{"formula": "ZrV2N", "sg": "P4/nmm, tetragonal", "xc": "OFR2", "unit-cell volume (Z = 2) [Å³]": 103.1}
{"formula": "KLiTa2O6", "sg": "R32", "xc": "GGA-PBEsol", "unit-cell volume (hexagonal axes) [Å³]": 358.9, "number of formula units Z": 3}
{"formula": "Hf5MoC4N2", "sg": "C2/m, monoclinic", "xc": "GGA-PBEsol", "unit-cell volume (Z = 2) [Å³]": 277.5}
{"formula": "cubic perovskite BaNbO3", "sg": "Pm-3m, cubic", "xc": "r²SCAN", "unit-cell volume (5 atoms) [Å³]": 68.92}